Computed values

Q: What does r2SCAN with HSE06 band edges give for Ge vacancy in Mg6GeO8 (Fm-3m)?
A: The transition level above valence band (-3/-4) is 4.53 eV and the transition level below conduction band (-3/-4) is 1.65 eV.

Task: estimate the DFT-r2SCAN result for GdPd2Ag (P4/mmm).
Answer: largest atomic moment 7.04 μB, magnetisation 0.00 T, size of the spin polarisation at Fermi level 0.00 % and lead of parallel spins over the best other order -11 meV per magnetic atom

Task: estimate the DFT-r2SCAN result for Al1 Ni2 Pd1 (P4/mmm) (-1% [001] uniaxial strain).
Answer: lowest optical phonon at the zone centre (negative if imaginary) 155.8 cm⁻¹

Task: estimate the DFT-r2SCAN result for Al5 Ga2 Sc4 (P2/m).
Answer: interband ε2 (0.5 eV) 77, interband ε2 (0.75 eV) 37, interband ε2 (1 eV) 28, interband ε2 (1.25 eV) 22, interband ε2 (1.5 eV) 19 and interband ε2 (2 eV) 20

Q: What does DFT-r2SCAN give for Fe2HfAl (P4/mmm)?
A: The sizes of spin moments (with spin-orbit coupling, Fe) is 2.12 μB.

Q: What does DFT-r2SCAN give for B on C's site next to Mg on Si's site in 4H-SiC (P63mc) (remark: B_C–Mg_Si can rearrange into a lower defect)?
A: The metastable transition level above valence band (+1/0) is 0.02 eV and the metastable transition level above valence band (0/-1) is 0.41 eV.

Task: estimate the DFT-r2SCAN result for Co3 Ga2 Mn1 V2 (Pn-3m).
Answer: field gradient Vzz (V) -0.46 ×10²¹ V/m², field gradient's asymmetry (V) 0.00, quadrupole coupling size (V) 0.573 MHz, highest NQR line (V) 0.123 MHz, field gradient Vzz (Mn) 0.00 ×10²¹ V/m² and field gradient Vzz (Co) 1.32 ×10²¹ V/m²

Task: estimate the HSE06+SOC result for holes in PbZrO3 (R-3c).
Answer: Seebeck coefficient at 300 K (doping 1e+18 per cm³) 553 μV/K, Seebeck coefficient at 300 K (doping 1e+19 per cm³) 356 μV/K, Seebeck coefficient at 300 K (doping 1e+20 per cm³) 171 μV/K and Seebeck coefficient at 300 K (doping 1e+21 per cm³) 53 μV/K